Q: What does r²SCAN+rVV10 give for LaSr4AsSe4 (space group I4/m)?
A: The conventional cell volume is 604.8 Å³ and the number of formula units Z is 2.

Q: What does SOGGA give for InGa3P2Sb2 (space group R3m)?
A: The conventional cell volume (hexagonal axes) is 604.8 Å³ and the number of formula units Z is 3.